{"compound": "C4H9PO4S", "space_group": "Pc, #7", "method": "r2SCAN+D3(BJ)", "cell volume V [Å³]": 404.2, "number of formula units Z": 2}
{"compound": "GaCd2LiTe4", "space_group": "I-4, #82", "method": "revM06", "unit cell volume (16 atoms) [Å³]": 515.6}
{"compound": "VZrTa4N6", "space_group": "P-6, #174", "method": "LDA", "unit cell volume (Z = 1) [Å³]": 131.3}
{"compound": "Ba3YSe4", "space_group": "Cmmm", "method": "r2SCAN+rVV10", "cell volume V [Å³]": 513.9, "number of atoms in the cell": 16}
{"compound": "GaScZnO4", "space_group": "P2/m, #10", "method": "r2SCAN", "volume of the conventional unit cell [Å³]": 158.3, "number of atoms in the cell": 14}
{"compound": "Ir2P", "space_group": "Fm-3m, #225", "method": "LDA", "unit cell volume (Z = 4) [Å³]": 167.0}
{"compound": "Pt7Ag4", "space_group": "C2/m", "method": "SevenNet-l3i5 (machine-learned potential)", "unit cell volume [Å³]": 359.8, "number of formula units Z": 2}
{"compound": "PdAg6", "space_group": "R-3, #148", "method": "EAM (force field)", "volume of the conventional unit cell (hexagonal axes) [Å³]": 350.4, "number of formula units Z": 3}
{"compound": "HfS2", "space_group": "Fd-3m, #227", "method": "PBEsol", "unit cell volume [Å³]": 1066, "number of atoms in the cell": 48, "volume per atom [Å³]": 22.20}
{"compound": "Ba2NCl", "space_group": "R-3m", "method": "r2SCAN", "volume of the unit cell (hexagonal axes) [Å³]": 333.5, "number of formula units Z": 3, "volume per atom [Å³]": 27.79}
{"compound": "Ag2Pb", "space_group": "P6/mmm", "method": "MACE-MPA-0 (machine-learned potential)", "volume of the unit cell [Å³]": 69.18, "number of atoms in the cell": 3}
{"compound": "CdV2Br6", "space_group": "C2/m, #12", "method": "HSE06+D3", "remark": "not the ground state", "unit-cell volume (Z = 2) [Å³]": 500.4}
{"compound": "Pb2HgSe2Te", "space_group": "Cm", "method": "WC", "cell volume [Å³]": 346.8, "number of atoms in the cell": 12}
{"compound": "Ge5Si7", "space_group": "P3m1, #156", "method": "Tersoff (force field)", "unit cell volume [Å³]": 252.8, "number of formula units Z": 1}
{"compound": "BiCuAuAg", "space_group": "P3m1, #156", "method": "PBEsol", "unit cell volume (4 atoms) [Å³]": 76.68, "volume per atom [Å³]": 19.17}
{"compound": "K2SbF6", "space_group": "P42/mnm, #136", "method": "r2SCAN", "unit cell volume [Å³]": 355.1, "number of formula units Z": 2, "volume per atom [Å³]": 19.73}
{"compound": "Zn6HgCdS8", "space_group": "P3m1, #156", "method": "PET-OMAD-S (machine-learned potential)", "unit-cell volume [Å³]": 329.0, "number of formula units Z": 1}
{"compound": "Mg2Li3Si", "space_group": "P63/mmc, #194", "method": "PBE", "unit-cell volume (Z = 2) [Å³]": 207.2, "volume per atom [Å³]": 17.27}
{"compound": "Ca2Pt2Bi3", "space_group": "C2/m", "method": "r2SCAN+rVV10", "conventional cell volume (14 atoms) [Å³]": 354.8}
{"compound": "Zr2ScZn", "space_group": "P4mm, #99", "method": "MS0", "volume of the unit cell [Å³]": 84.69, "number of atoms in the cell": 4, "volume per atom [Å³]": 21.17}
{"compound": "Sn2ScKO6", "space_group": "Amm2, #38", "method": "r2SCAN", "volume of the unit cell (20 atoms) [Å³]": 265.6}
{"compound": "Zn6Ir", "space_group": "Cmmm, #65", "method": "r2SCAN", "unit cell volume (14 atoms) [Å³]": 207.6}
{"compound": "PtZrS4", "space_group": "P-1, #2", "method": "rVV10", "cell volume V [Å³]": 519.0, "number of atoms in the cell": 24}
{"compound": "BaGaO3", "space_group": "Pm-3m", "method": "MACE-MPA-0 (machine-learned potential)", "volume of the unit cell (5 atoms) [Å³]": 66.37}